PET-OMat-S (machine-learned potential) run on A15 RhV₃ finished: cell volume (8 atoms) = 109.0 Å³
PET-OMat-S+D3(BJ) (machine-learned potential) run on I₄MgV (No. 10) finished: cell volume (Z = 1) = 190.7 Å³, volume per atom = 31.78 Å³
rVV10 run on Sc2Bi2Sb2Te9 (Cm) finished: cell volume = 1020 Å³, number of atoms in the cell = 30, volume per atom = 33.99 Å³
HSE06 run on TiHf3B4 (Pmm2) finished: cell volume = 98.83 Å³, number of formula units Z = 1, volume per atom = 12.35 Å³
r2SCAN run on As₃Sb₃Sn₂ (No. 42) finished: cell volume = 859.3 Å³, number of formula units Z = 4, volume per atom = 26.85 Å³
HSE06 run on Au₃PbSr (No. 129) finished: cell volume = 253.8 Å³, number of formula units Z = 2, volume per atom = 25.38 Å³
rigid-ion Morse (force field) run on manganese(II) oxide (No. 166) (remark: doubtful) finished: cell volume (hexagonal axes, 6 atoms) = 65.65 Å³, volume per atom = 10.94 Å³
PBEsol run on BeCd₃S₂Se₂ (No. 160) finished: cell volume (hexagonal axes) = 563.9 Å³, number of atoms in the cell = 24
HSE06 run on MgMnSi (No. 129) (remark: doubtful) finished: cell volume = 107.6 Å³, number of atoms in the cell = 6
r2SCAN+rVV10 run on SrSbTe2 (P4/mmm) finished: cell volume (Z = 1) = 136.4 Å³
vdW-DF-C09 run on Ga₂In₃N₅ (No. 8) finished: cell volume = 281.3 Å³, number of formula units Z = 2, volume per atom = 14.06 Å³
GAM run on Al₄CoFeIr₄Ni₂Zr₄ (No. 121) (remark: doubtful) finished: cell volume = 490.6 Å³, number of formula units Z = 2, volume per atom = 15.33 Å³
PBE+D3(BJ) run on MoPtS₄ (No. 164) finished: cell volume (12 atoms) = 210.1 Å³
r2SCAN+D3(BJ) run on MoS₄Zr (No. 12) finished: cell volume (12 atoms) = 238.1 Å³
r2SCAN-L run on AlGaMg (No. 74) finished: cell volume (Z = 4) = 215.4 Å³
PBEsol run on ordered Rb₀.₅K₀.₅LiSe (No. 99) finished: cell volume (6 atoms) = 149.4 Å³
rev-vdW-DF2 run on SiS2 (I-42d) finished: cell volume = 484.6 Å³, number of formula units Z = 8
PBEsol run on Mg₃RhSn (No. 63) finished: cell volume (Z = 4) = 385.8 Å³
PBE run on Li₇Se₂Tl (No. 139) finished: cell volume (Z = 2) = 368.4 Å³, volume per atom = 18.42 Å³
r2SCAN+rVV10 run on barium diselenite (No. 15) finished: cell volume (Z = 4) = 518.4 Å³, volume per atom = 16.20 Å³
r2SCAN+rVV10 run on AuSn2SiAs3 (Pc) finished: cell volume (Z = 2) = 319.1 Å³, volume per atom = 22.79 Å³
r2SCAN run on B₈BiHf₄Ta₂Tl (No. 44) finished: cell volume = 431.0 Å³, number of formula units Z = 2
PBEsol run on MgS₃TeZn₃ (No. 38) finished: cell volume = 354.5 Å³, number of formula units Z = 2, volume per atom = 22.16 Å³
SevenNet-0 (machine-learned potential) run on F₆FeNa₂Zn (No. 38) finished: cell volume = 489.3 Å³, number of atoms in the cell = 40, volume per atom = 12.23 Å³
r2SCAN run on FeY₄Zn₃ (No. 123) finished: cell volume (Z = 1) = 178.5 Å³, volume per atom = 22.31 Å³
PBE run on WTiCSi (R3m) finished: cell volume (hexagonal axes, 12 atoms) = 157.8 Å³, volume per atom = 13.15 Å³
LDA run on Ag₄Au (No. 87) finished: cell volume = 161.8 Å³, number of formula units Z = 2
rigid-ion Morse (force field) run on Mg₂O₃Zn (No. 11) finished: cell volume = 112.4 Å³, number of formula units Z = 2, volume per atom = 9.367 Å³
PET-MAD-S 1.6 (machine-learned potential) run on As₂BeCs₂K₂ (No. 166) finished: cell volume (hexagonal axes, 21 atoms) = 816.9 Å³, volume per atom = 38.90 Å³
r2SCAN+rVV10 run on lanthanum fluoride (No. 167) finished: cell volume (hexagonal axes, 24 atoms) = 331.2 Å³
B3LYP run on CdCsTe₃Tm (No. 63) finished: cell volume (Z = 4) = 976.3 Å³
r2SCAN+D3(BJ) run on GeSbTe₃ (No. 148) finished: cell volume (hexagonal axes) = 981.4 Å³, number of formula units Z = 6, volume per atom = 32.71 Å³